formula & symmetry & theory & result \\
\hline
Cs$_{7}$Mg$_{6}$F$_{19}$ & C2/m & r²SCAN & mean Bader basin volume V$_{Bader}$ of Cs 32.5 Å³; mean Bader basin volume V$_{Bader}$ of Mg 4.5 Å³; mean Bader basin volume V$_{Bader}$ of F 15.2 Å³ \\
Na2MgGeSe4 & I-42m & r²SCAN & mean Bader basin volume V$_{Bader}$ of Na 10.4 Å³; mean Bader basin volume V$_{Bader}$ of Mg 6.8 Å³; mean Bader basin volume V$_{Bader}$ of Ge 14.8 Å³; mean Bader basin volume V$_{Bader}$ of Se 37.0 Å³ \\